{"compound": "Nb2MoGe2", "space_group": "P4/mbm", "method": "r²SCAN", "density ρ [g cm⁻³]": 8.74, "signed distance to the hull of all other phases (positive above) [meV per atom]": 88, "cohesive energy (E_coh) [eV/atom]": 5.57, "Fermi-level density of states [per eV per atom]": 0.54}
{"compound": "Lu(IO3)(SO4)", "space_group": "P-1", "method": "r2SCAN+rVV10", "density ρ [g cm⁻³]": 5.23, "cohesive energy (E_coh) [eV/atom]": 4.66}
{"compound": "Hf₂MnRh", "space_group": "Fm-3m", "method": "GGA-PBE", "density ρ [g cm⁻³]": 12.86, "signed distance to the hull of all other phases (positive above) [meV per atom]": 17, "cohesive energy (E_coh) [eV/atom]": 6.13, "Fermi-level density of states [per eV per atom]": 0.40}
{"compound": "(P₃N₃Cl₆)(Cl₂)", "space_group": "P1", "method": "r2SCAN+D4", "density ρ [g cm⁻³]": 1.99, "signed distance to the hull of all other phases (positive above) [meV per atom]": 87}
{"compound": "MgCrSb", "space_group": "P4/nmm", "method": "r2SCAN+rVV10", "density ρ [g cm⁻³]": 5.26, "signed distance to the hull of all other phases (positive above) [meV per atom]": 30, "cohesive energy (E_coh) [eV/atom]": 3.06, "Fermi-level density of states [per eV per atom]": 0.08}
{"compound": "cesium chloroplatinate (Cs₂PtCl₆)", "space_group": "Fm-3m", "method": "GGA-PBE", "density ρ [g cm⁻³]": 3.77, "signed distance to the hull of all other phases (positive above) [meV per atom]": -166, "cohesive energy (E_coh) [eV/atom]": 3.04, "experimental value": "density 4.197 g/cm³"}
{"compound": "Nb₃Se₄", "space_group": "P6₃/m", "method": "r²SCAN", "density ρ [g cm⁻³]": 6.41, "signed distance to the hull of all other phases (positive above) [meV per atom]": -48, "cohesive energy (E_coh) [eV/atom]": 5.23, "Fermi-level density of states [per eV per atom]": 0.46}
{"compound": "Ba₂AlOsO₆", "space_group": "Fm-3m", "method": "r²SCAN", "density ρ [g cm⁻³]": 7.88, "cohesive energy (E_coh) [eV/atom]": 5.81}
{"compound": "NaLiAgBi", "space_group": "Pbam", "method": "r2SCAN+rVV10", "density ρ [g cm⁻³]": 4.79, "signed distance to the hull of all other phases (positive above) [meV per atom]": 210, "cohesive energy (E_coh) [eV/atom]": 2.30, "Fermi-level density of states [per eV per atom]": 0.03}
{"compound": "CsTiI₃", "space_group": "P6₃/mmc", "method": "r2SCAN+rVV10", "density ρ [g cm⁻³]": 4.80, "signed distance to the hull of all other phases (positive above) [meV per atom]": -38, "cohesive energy (E_coh) [eV/atom]": 3.32}
{"compound": "lithium tetrachlorozincate (Li₂ZnCl₄)", "space_group": "I-4", "method": "GGA-PBE", "density ρ [g cm⁻³]": 2.19, "signed distance to the hull of all other phases (positive above) [meV per atom]": 4, "cohesive energy (E_coh) [eV/atom]": 3.01}
{"compound": "lanthanum gallate (LaGaO₃)", "space_group": "P4/mbm", "method": "r²SCAN", "density ρ [g cm⁻³]": 7.26, "signed distance to the hull of all other phases (positive above) [meV per atom]": 23, "cohesive energy (E_coh) [eV/atom]": 6.00, "experimental value": "LaGaO3 (perovskite, Pnma): density 7.208 g/cm³ (from unit-cell volume)"}